DFT results

Compound, Space group, Method, Remark, Result
TlLaO2, R-3m, r²SCAN, -, unit-cell volume (hexagonal axes) 231.4 Å³; number of atoms in the cell 12
AlPO4, Cmcm, PET-OMAD-S (machine-learned potential), -, cell volume V 233.0 Å³; number of atoms in the cell 24
triclinic Ga2MgSeSTe2, No. 1, HSE, -, unit cell volume (7 atoms) 199.0 Å³; volume per atom 28.43 Å³
hexagonal Ga3InSe4, No. 186, r²SCAN, -, conventional cell volume 430.2 Å³; number of formula units Z 2
orthorhombic Rh3LaBP, No. 63, r²SCAN, -, unit cell volume (Z = 4) 391.7 Å³; volume per atom 16.32 Å³
K6OSe2, P-3m1, MACE-MPA-0 (machine-learned potential), -, unit cell volume (9 atoms) 265.0 Å³
monoclinic NiBa2H4, No. 15, r²SCAN, -, unit cell volume 992.3 Å³; number of atoms in the cell 56
trigonal HgCd5Se3Te3, No. 156, Stillinger-Weber (force field), -, unit cell volume (12 atoms) 368.5 Å³
LiAgB2S4, I-4, HSE, -, cell volume V (Z = 2) 247.1 Å³
Sc3GaN4, C2/m, HSE, -, unit-cell volume (16 atoms) 173.6 Å³
rhombohedral tin sesquioxide, No. 148, r²SCAN+rVV10, -, unit-cell volume (hexagonal axes) 504.9 Å³; number of formula units Z 6
Sr2Pd3Ge, R-3m, rev-vdW-DF2, -, "volume of the conventional unit cell (hexagonal axes, 18 atoms) 366.1 Å³; volume per atom 20.34 Å³"
monoclinic Zn5MgO6, No. 5, GGA-PBE, -, cell volume V 299.2 Å³; number of atoms in the cell 24
Pt2Ni2GeSi3, Pm, PET-OMat-S (machine-learned potential), -, unit cell volume (8 atoms) 112.9 Å³; volume per atom 14.11 Å³
trigonal PtVS3Se, No. 156, rVV10, -, unit cell volume (Z = 1) 118.7 Å³; volume per atom 19.78 Å³
rhombohedral RuMn2Ca4O9, No. 146, r²SCAN+U, -, unit cell volume (hexagonal axes) 596.6 Å³; number of formula units Z 3; volume per atom 12.43 Å³
layered perovskite strontium pyroniobate, No. 36, r²SCAN, -, cell volume (Z = 4) 610.6 Å³
tetragonal lithium aluminate, No. 92, SevenNet-l3i5+D3(BJ) (machine-learned potential), -, conventional cell volume (16 atoms) 167.7 Å³
trigonal Sn2FeSr3O9, No. 164, GGA-PBEsol, -, conventional cell volume (Z = 1) 190.1 Å³; volume per atom 12.67 Å³
monoclinic NiCo3Cr, No. 8, r²SCAN, doubtful, unit cell volume (10 atoms) 110.7 Å³; volume per atom 11.07 Å³
tetragonal TaBiCa2O6, No. 87, GGA-PBE, -, cell volume (20 atoms) 288.4 Å³; volume per atom 14.42 Å³
tetragonal ZnCu4Ni4, No. 139, GGA-PBEsol, -, conventional cell volume (Z = 2) 197.7 Å³
MgMo2Se4, Fd-3m, GGA-PBEsol, not the ground state, unit-cell volume (56 atoms) 1280 Å³
tetragonal ZnHfSr2, No. 129, r²SCAN, -, unit cell volume (Z = 20) 2892 Å³; volume per atom 36.15 Å³
hexagonal HgLiSi12, No. 191, GFN1-xTB (tight binding), -, cell volume V (14 atoms) 443.5 Å³; volume per atom 31.68 Å³
fluorite-type platinum dialuminide, -, rev-vdW-DF2, -, unit cell volume (12 atoms) 209.2 Å³
NaGeSbTe3, Cm, GGA-PBEsol, -, unit cell volume 348.9 Å³; number of atoms in the cell 12
orthorhombic NiCu3La6, No. 38, r²SCAN, -, unit cell volume 535.2 Å³; number of formula units Z 2
triclinic MoWS8, No. 1, r²SCAN+rVV10, -, volume of the conventional unit cell 462.8 Å³; number of formula units Z 2
cubic Ga4CdZnO8, No. 216, MACE-MPA-0 (machine-learned potential), -, unit cell volume 635.9 Å³; number of formula units Z 4; volume per atom 11.35 Å³
cubic Ni3Mo, No. 223, rSCAN, -, conventional cell volume 93.77 Å³; number of atoms in the cell 8; volume per atom 11.72 Å³
rhombohedral SnGa2I6, No. 146, HSE06+D3, -, "unit cell volume (hexagonal axes, 27 atoms) 1157 Å³"